Crystal	Symmetry	Method	Result
LiBeB14	#74	DFT (r2SCAN)	convex hull distance ΔE_hull 7 meV per atom; cohesion energy 5.87 eV/atom; electronic density of states at the Fermi level N(EF) 0.15 per eV per atom; bare Sommerfeld coefficient 5.6 mJ/(mol K²); calculated density 2.35 g cm⁻³
La5Al2Bi	#140	DFT (r2SCAN)	convex hull distance ΔE_hull 23 meV per atom; cohesion energy 4.20 eV/atom; electronic density of states at the Fermi level N(EF) 0.84 per eV per atom; bare Sommerfeld coefficient 15.92 mJ/(mol K²); calculated density 6.15 g cm⁻³; E_form (SOC) -0.553 eV/atom
Dy2Zn17	#194	DFT (r2SCAN)	convex hull distance ΔE_hull 0.0 meV per atom; electronic density of states at the Fermi level N(EF) 0.23 per eV per atom; bare Sommerfeld coefficient 10.5 mJ/(mol K²); calculated density 8.16 g cm⁻³
Na2PaI8	#12	r2SCAN+rVV10	convex hull distance ΔE_hull 91 meV per atom; cohesion energy 2.91 eV/atom; electronic density of states at the Fermi level N(EF) 0.05 per eV per atom; bare Sommerfeld coefficient 1.2 mJ/(mol K²); calculated density 4.39 g cm⁻³; E_form (SOC) -1.023 eV/atom
Zr4CuInC2	#187	DFT (r2SCAN)	convex hull distance ΔE_hull 98 meV per atom; cohesion energy 6.17 eV/atom; electronic density of states at the Fermi level N(EF) 0.60 per eV per atom; bare Sommerfeld coefficient 11.36 mJ/(mol K²); calculated density 6.87 g cm⁻³
Sr3Mg9Ag2	#71	DFT (r2SCAN)	convex hull distance ΔE_hull 92 meV per atom; cohesion energy 1.95 eV/atom; electronic density of states at the Fermi level N(EF) 0.60 per eV per atom; bare Sommerfeld coefficient 19.7 mJ/(mol K²); calculated density 2.98 g cm⁻³
Sn4Bi	#14	r2SCAN+rVV10	convex hull distance ΔE_hull 129 meV per atom; cohesion energy 3.15 eV/atom; electronic density of states at the Fermi level N(EF) 0.48 per eV per atom; bare Sommerfeld coefficient 5.70 mJ/(mol K²); calculated density 7.93 g cm⁻³; E_form (SOC) 0.134 eV/atom
Pd6InO8	#225	DFT (r2SCAN)	convex hull distance ΔE_hull 0.0 meV per atom; cohesion energy 4.12 eV/atom; electronic density of states at the Fermi level N(EF) 0.44 per eV per atom; bare Sommerfeld coefficient 15.5 mJ/(mol K²); calculated density 6.79 g cm⁻³